{"formula": "low-BaSi₂O₅(100) on a wurtzite-stannite Cu₂CdSiSe₄(010) substrate", "xc": "r2SCAN+rVV10", "work of separation [J/m2]": 0.228, "minimum interfacial distance [angstrom]": 3.29, "interfacial dipole [eV]": -0.0182}
{"formula": "hexagonal Zr(101̄0) on a hexagonal GaN(101̄0) substrate", "xc": "r2SCAN+rVV10", "remark": "this method failed a lab check: work of separation", "work of separation [J/m2]": 3.97}
{"formula": "tetragonal Sn(100) on an orthorhombic TiGe₂(111) substrate", "xc": "r2SCAN+rVV10", "work of separation [J/m2]": 1.04, "minimum interfacial distance [angstrom]": 2.78, "work function of Sn minus that of TiGe₂ [eV]": -0.487}
{"formula": "Amm2 BaTiO3(010) on I-42d ZnSiAs2(110)", "xc": "r2SCAN+rVV10", "work of separation [J/m2]": 1.35, "minimum interfacial distance [angstrom]": 1.69, "interfacial dipole [eV]": -1.68}
{"formula": "cubic SrTiO₃(100) on a cubic RbF(100) substrate", "xc": "r2SCAN+rVV10", "work of separation [J/m2]": 1.70, "minimum interfacial distance [angstrom]": 2.08, "interfacial dipole [eV]": 2.49}
{"formula": "cubic InAs(110) on a cubic Bi₄Si₃O₁₂(110) substrate", "xc": "r2SCAN+rVV10", "work of separation [J/m2]": 0.445, "minimum interfacial distance [angstrom]": 2.08, "interfacial dipole [eV]": 0.429}
{"formula": "trigonal Te(101̄0) on a rhombohedral Bi₂Te₂Se(0001) substrate", "xc": "r2SCAN+rVV10", "work of separation [J/m2]": 0.23, "minimum interfacial distance [angstrom]": 3.49}
{"formula": "tetragonal FePt(101) on a monoclinic Y₂SiO₅(111̄) substrate", "xc": "r2SCAN+rVV10", "remark": "this method failed a lab check: work of separation", "work of separation [J/m2]": 1.38}
{"formula": "rhombohedral SrCN₂(011̄2) on a tetragonal CuGaSe₂(101) substrate, fit 3", "xc": "r2SCAN+rVV10", "work of separation [J/m2]": 0.551, "minimum interfacial distance [angstrom]": 1.98, "interfacial dipole [eV]": -1.27}
{"formula": "cubic KZnF₃(100) on a tetragonal K₂MgH₄(001) substrate", "xc": "r2SCAN+rVV10", "work of separation [J/m2]": 1.59, "minimum interfacial distance [angstrom]": 1.74, "interfacial dipole [eV]": 2.52}
{"formula": "I41/amd Mg2NF(001) on P4/nmm LaOF(001)", "xc": "r2SCAN+rVV10", "work of separation [J/m2]": 1.20, "minimum interfacial distance [angstrom]": 1.93, "interfacial dipole [eV]": -0.968}
{"formula": "orthorhombic BaAg₂(011) on a hexagonal Ru(101̄0) substrate, fit 3", "xc": "r2SCAN+rVV10", "work of separation [J/m2]": 2.33, "minimum interfacial distance [angstrom]": 2.68, "work function of BaAg₂ minus that of Ru [eV]": -2.57}
{"formula": "monoclinic Te₂O₅(100) on a rhombohedral CaGa₂As₂(101̄4) substrate", "xc": "r2SCAN+rVV10", "work of separation [J/m2]": 1.84, "minimum interfacial distance [angstrom]": 1.80, "interfacial dipole [eV]": 2.94}
{"formula": "hexagonal Mg(0001) on a rhombohedral LiPb(101̄1) substrate", "xc": "r2SCAN+rVV10", "work of separation [J/m2]": 1.13, "minimum interfacial distance [angstrom]": 2.90, "work function of Mg minus that of LiPb [eV]": -0.160}
{"formula": "Ia-3 Dy2O3(110) on P-43m Cu3NbS4(110)", "xc": "r2SCAN+rVV10", "work of separation [J/m2]": 1.30, "minimum interfacial distance [angstrom]": 1.84, "interfacial dipole [eV]": -2.76}
{"formula": "P63/mmc Tc(0001) on Pmn21 AgCu2PS4(010)", "xc": "r2SCAN+rVV10", "remark": "this method failed a lab check: work of separation", "work of separation [J/m2]": 2.27}
{"formula": "Cu(111)/TiO2-terminated BaTiO₃(001) (cubic perovskite type) interface", "xc": "r2SCAN+rVV10", "remark": "this method failed a lab check: a work of adhesion's change between two substrates", "work of separation [J/m2]": 1.18, "work of adhesion (capped at twice the metal surface energy) [J/m2]": 1.18, "θc [°]": 111}
{"formula": "mullite-type Bi₂Al₄O₉(100) on a hexagonal MoSe₂(0001) substrate", "xc": "r2SCAN+rVV10", "work of separation [J/m2]": 0.152, "minimum interfacial distance [angstrom]": 3.50, "interfacial dipole [eV]": 0.0620}
{"formula": "L12 NbRh₃(111) on a trigonal Mg₃Sb₂(0001) substrate, fit 2", "xc": "r2SCAN+rVV10", "remark": "this method failed a lab check: work of separation", "work of separation [J/m2]": 2.26}
{"formula": "trigonal HfS₂(0001) on a bixbyite Dy₂O₃(110) substrate", "xc": "r2SCAN+rVV10", "work of separation [J/m2]": 0.46, "minimum interfacial distance [angstrom]": 2.81, "interfacial dipole [eV]": 0.68}
{"formula": "Pm-3m SrTl(110) on Pm-3m SrTiO3(110)", "xc": "r2SCAN+rVV10", "remark": "this method failed a lab check: work of separation", "work of separation [J/m2]": 1.67}
{"formula": "hexagonal WC(101̄0) on a tetragonal MgF₂(100) substrate", "xc": "r2SCAN+rVV10", "remark": "this method failed a lab check: work of separation", "work of separation [J/m2]": 0.26}
{"formula": "B3 AlSb(110) on a tetragonal AgGaS₂(101) substrate", "xc": "r2SCAN+rVV10", "work of separation [J/m2]": 0.888, "minimum interfacial distance [angstrom]": 2.29, "interfacial dipole [eV]": -0.152}
{"formula": "P4mm BaTiO3(110) on I4/mmm Ba2ZrO4(001)", "xc": "r2SCAN+rVV10", "work of separation [J/m2]": 0.714, "minimum interfacial distance [angstrom]": 2.53, "interfacial dipole [eV]": 1.13}